{"compound": "orthorhombic molybdenum triselenide (MoSe3)", "space_group": "Imma, No. 74", "method": "DFT (PBEsol)", "density of states N(E) averaged over approximately EF ± 0.2 eV [states/eV per atom]": 0.655}
{"compound": "Na2Si2O5", "space_group": "P21", "method": "DFT (r2SCAN)", "calculated density [g/cm³]": 2.47, "E_hull (compound itself excluded from the hull) [meV atom⁻¹]": 9, "atomisation energy per atom [eV atom⁻¹]": 5.57, "lab value": "Na2Si2O5 (natrosilite (β), P21/c): density 2.48 g/cm³ (measured specific gravity)"}
{"compound": "I-43m Pd16S7(110) on Fd-3m Ti2C(110)", "method": "r²SCAN+rVV10", "ideal work of separation (W_sep) [J/m^2]": 5.29, "shortest interfacial contact distance [Å]": 2.42, "work function difference (Pd16S7 minus Ti2C) [eV]": 1.30}
{"compound": "tetragonal Ta4Mo intermetallic", "space_group": "I4/m, No. 87", "method": "DFT (r2SCAN)", "elastic constant C16 [GPa]": 7.4}
{"compound": "orthorhombic DyPd2Ga intermetallic", "space_group": "Pnma, No. 62", "method": "DFT (r2SCAN)", "Dy 5d electron count per atom (filled states)": 1.9, "occupied Dy 5d band centre relative to EF [eV]": -2.58, "Pd 4d electron count per atom (filled states)": 9.3, "occupied Pd 4d band centre relative to EF [eV]": -3.30, "Ga 4s electron count per atom (filled states)": 1.2, "occupied Ga 4s band centre relative to EF [eV]": -6.98}
{"compound": "Co3Ga4", "space_group": "R-3m", "system": "(0001) surface, 12.8 Å film", "method": "hybrid DFT (HSE06)", "density of states N(E) averaged over approximately EF ± 0.2 eV [states/eV per atom]": 0.442}
{"compound": "triclinic C25H34O3", "space_group": "P1, No. 1", "method": "r²SCAN+rVV10", "nearest-neighbour C–H distance [Å]": 1.08, "nearest-neighbour C–O distance [Å]": 1.22, "first-neighbor distance r(C–C) [Å]": 1.34}
{"compound": "YCo3O6", "space_group": "C2/m", "system": "Co vacancy, site 2d at 0 0.5 0.5", "method": "r²SCAN with HSE06 band edges", "remark": "further charges may be stable", "relaxation energy for electron capture in charge state 0 [eV]": 0.24, "average phonon energy for electron capture in charge state 0 [meV]": 66, "lower bound on the Huang–Rhys factor S for electron capture in charge state 0": 3.7}
{"compound": "4H-SiC", "space_group": "P63mc", "system": "C on Si's site next to P on Si's site", "method": "hybrid DFT (HSE06)", "binding energy Eb for C_Si⁰ + P_Si⁺¹ → (C_Si-P_Si)⁺¹ (positive if bound) [eV]": -0.01, "binding energy Eb for C_Si⁰ + P_Si⁺¹ + 2 e⁻ → (C_Si-P_Si)⁻¹ (positive if bound) [eV]": 0.33}
{"compound": "tetragonal potassium thallium magnesium fluoride KTlMg2F6", "space_group": "P4/mmm, No. 123", "method": "r²SCAN shifted to the HSE06 gap", "direct-transition absorption onset at α = 1 × 10⁴ cm⁻¹ [eV]": 5.83, "calculated absorption onset energy minus bandgap [eV]": 0.01, "direct-transition absorption onset at α = 10 × 10⁴ cm⁻¹ [eV]": 5.85, "α_dir(589 nm) [per μm]": 0.00, "ideal solar cell efficiency for a 0.5 μm thick absorber with direct absorption only [%]": 0.0}
{"compound": "monoclinic La6AsP3S2", "space_group": "C2/m, No. 12", "method": "r²SCAN+rVV10", "shear elastic modulus [GPa]": 47.1, "Young's modulus [GPa]": 118, "Poisson's ratio": 0.25, "calculated density [g/cm³]": 5.43, "bulk modulus −V(∂P/∂V) [GPa]": 80.0, "universal elastic anisotropy index": 1.0}
{"compound": "monoclinic germanium(IV) sulfate (Ge(SO4)2)", "space_group": "C2/c, No. 15", "method": "r²SCAN+rVV10", "shear elastic modulus [GPa]": 12.8, "Young's modulus [GPa]": 31.5, "Poisson's ratio": 0.23, "calculated density [g/cm³]": 3.11, "bulk modulus −V(∂P/∂V) [GPa]": 12.4, "universal elastic anisotropy index": 7.0, "lab value": "Ge(SO4)2 (phase not stated): density 3.92 g/cm³"}
{"compound": "trigonal barium calcium antimonide Ba2CaSb2", "space_group": "P-3m1, No. 164", "method": "vdW-DF-cx", "K0 [GPa]": 30}
{"compound": "orthorhombic Sc4Pd2In5 intermetallic", "space_group": "Pbam, No. 55", "method": "DFT (r2SCAN)", "shear elastic modulus [GPa]": 43, "Young's modulus [GPa]": 111}
{"compound": "rhombohedral niobium aluminum carbide Nb2AlC", "space_group": "R-3m, No. 166", "method": "hybrid DFT (HSE06)", "calculated E_gap [eV]": 0.00, "lab value": "Nb2AlC (MAX phase): band gap 0 eV (metallic, no gap)"}
{"compound": "La2SiO5 (100) (P2_1/c)/SrO (100) (Fm-3m) interface", "method": "r²SCAN+rVV10 with HSE06 band edges", "valence band discontinuity ΔEv (positive if higher in La2SiO5) [eV]": -1.23, "conduction band discontinuity ΔEc (positive if higher in La2SiO5) [eV]": 0.234}
{"compound": "orthorhombic CaZn6Ga6 intermetallic", "space_group": "Immm, No. 71", "method": "DFT (r2SCAN)", "intraband plasma frequency [eV]": 6.21, "root-mean-square Fermi velocity [×10⁵ m/s]": 9.80, "product of resistivity and mean free path [×10⁻¹⁶ Ω m²]": 13.1, "min. plasma freq. [eV]": 5.86, "largest principal plasma frequency [eV]": 6.66, "electrical resistivity times electron mean free path (ρ·λ) for transport along the best axis [×10⁻¹⁶ Ω m²]": 11.6}
{"compound": "cubic WMn4Al intermetallic", "space_group": "F-43m, No. 216", "method": "DFT (r2SCAN)", "DOS at the Fermi level (SOC included) [per eV per atom]": 0.84, "cohesive energy including spin-orbit coupling [eV atom⁻¹]": 3.95}
{"compound": "orthorhombic Mn2Co3In intermetallic", "space_group": "Cmmm, No. 65", "method": "DFT (PBEsol)", "mean atomic volume [Å³/atom]": 12.2}
{"compound": "SrZnOTe", "space_group": "P63mc", "method": "DFT (r2SCAN)", "refractive index n⊥ for polarisation normal to c": 2.433, "refractive index nc (E ∥ c)": 2.126}
{"compound": "tetragonal magnesium zinc selenide MgZn3Se4", "space_group": "I-42m, No. 121", "system": "V_Zn, Wyck. 4d, x/a = 0, y/b = 0.5, z/c = 0.25", "method": "r²SCAN with HSE06 band edges", "remark": "further charges may be stable", "ZPL position for electron capture by a center of charge -1 [eV]": 1.36, "relaxation energy for electron capture in charge state -1 [eV]": 0.43, "average phonon energy for electron capture in charge state -1 [meV]": 22, "lower bound on the Huang–Rhys factor S for electron capture in charge state -1": 19.2, "classical ΔEb for nonradiative electron capture at charge -1 [eV]": 0.52, "luminescence band maximum for radiative capture of an electron by the defect with charge -1 [eV]": 0.94}
{"compound": "tetragonal Y2MgIr4Sn3 intermetallic", "space_group": "P-4m2, No. 115", "method": "DFT (r2SCAN)", "DOS at the Fermi level (SOC included) [per eV per atom]": 0.52}
{"compound": "tetragonal RhPt4 intermetallic", "space_group": "I4/m, No. 87", "method": "SevenNet-l3i5 (machine-learned potential)", "lowest zone-center optical phonon frequency (negative if imaginary) [cm-1]": 81.12}
{"compound": "Sc3PtCu2", "space_group": "P-3m1", "method": "DFT (r2SCAN)", "K0 [GPa]": 113}